{"formula": "FeV3O8", "sg": "P1", "xc": "HSE06, on the structure from r2SCAN+U", "high-frequency dielectric constant": 6.99}
{"formula": "Ta4Nb2C5", "sg": "C2/m", "xc": "r2SCAN meta-GGA", "remark": "metallic, and in good metals electrons carry most of the heat", "Wiedemann–Franz estimate of κe at T = 300 K [W m⁻¹ K⁻¹]": 21, "ratio of bulk to shear moduli (K/G)": 1.52, "compressional wave velocity [km/s]": 6.48, "transverse acoustic velocity [km/s]": 3.83, "average sound velocity [km/s]": 4.25, "θ_Debye [K]": 552, "κph,min [W m⁻¹ K⁻¹]": 1.5}
{"formula": "As2TeSe2", "sg": "C2/m", "case": "Te-on-As antisite defect (TeAs), 4i site at (0.12, 0, 0.43)", "xc": "r2SCAN+rVV10 with HSE06 band edges", "remark": "The perfect crystal gains by a distortion that a defect or a carrier set off in another calculation, so it is probably unstable at 0 K, and these numbers are for the undistorted form", "no-phonon line energy for electron trapping by the defect in charge state 0 [eV]": 0.55, "dFC (electron capture, initial charge state 0) [eV]": 0.48, "mean phonon energy of the q → q − 1 electron-capture transition with q = 0 [meV]": 14, "lower-bound estimate of the Huang–Rhys parameter S for electron trapping in charge state 0": 34.1, "classical ΔEb for nonradiative electron capture at charge 0 [eV]": 0.00}
{"formula": "BaSr3O4", "sg": "Pm-3m", "xc": "r2SCAN meta-GGA", "pressure derivative of the band gap [meV/GPa]": -34.1, "calculated hydrostatic deformation potential of the gap (dE_g/dlnV) [eV]": 2.98, "calculated aV (lowest direct gap) [eV]": 2.98, "bulk modulus under hydrostatic loading [GPa]": 87.6}